Computed values

Q: What does PBE+D3(BJ) give for SbSeI [Pnma]?
A: The cell volume V (Z = 4) is 368.4 Å³.

Task: estimate the hybrid DFT (HSE06) result for Sr2Cd2P3 [C2/m].
Answer: cell volume V (28 atoms) 686.6 Å³

Q: What does DFT (r2SCAN) give for Ti₂RuAl₃ [P6₃/mmc, no. 194]?
A: The cell volume V (Z = 2) is 184.9 Å³.

Q: What does r²SCAN+rVV10 give for (CH4)12(CSe2) [C2]?
A: The cell volume V is 1244 Å³ and the number of atoms in the cell is 126.

Q: What does hybrid DFT (HSE06) give for Fr₄ZnP₂ [R3̄m, no. 166]?
A: The cell volume V (hexagonal axes) is 960.3 Å³ and the number of formula units Z is 3.

Q: What does PBE+D3(BJ) give for AlTaSe4 [P-6m2]?
A: The cell volume V is 249.6 Å³, the number of atoms in the cell is 12 and the volume per atom is 20.80 Å³.

Task: estimate the DFT (r2SCAN) result for Nb2VRu5B2 [P4/mbm].
Answer: cell volume V 254.6 Å³, number of formula units Z 2 and volume per atom 12.73 Å³

Task: estimate the DFT (PBEsol) result for In2GaAs3 [I-4m2].
Answer: cell volume V 316.1 Å³ and number of atoms in the cell 12

Task: estimate the DFT (r2SCAN) result for MgAl₂ [Fd3̄m, no. 227].
Answer: cell volume V 440.9 Å³ and number of formula units Z 8

Q: What does SevenNet-l3i5 (machine-learned potential) give for KSbP₂ [Fd3̄m, no. 227]?
A: The cell volume V is 1374 Å³ and the number of atoms in the cell is 32.

Q: What does DFT (r2SCAN) give for Hf3Zr2Hg4C4 [R-3m]?
A: The cell volume V (hexagonal axes, Z = 3) is 651.7 Å³ and the volume per atom is 16.71 Å³.

Task: estimate the DFT (r2SCAN) result for La₃Zn₂Sn [P4/mmm, no. 123].
Answer: cell volume V 167.5 Å³ and number of formula units Z 1

Task: estimate the DFT (PBEsol) result for PdAg₄Sn [C2/m, no. 12].
Answer: cell volume V 205.1 Å³ and number of atoms in the cell 12

Task: estimate the DFT (r2SCAN) result for CaSn₂Bi₂ [R3̄m, no. 166].
Answer: cell volume V (hexagonal axes, Z = 3) 489.8 Å³

Task: estimate the MS1 result for InBNP [P3m1, no. 156].
Answer: cell volume V (Z = 1) 55.69 Å³

Task: estimate the DFT (r2SCAN) result for Sc₁₀Ti₁₃N₂₇ [C2/m, no. 12].
Answer: cell volume V (Z = 2) 1096 Å³ and volume per atom 10.96 Å³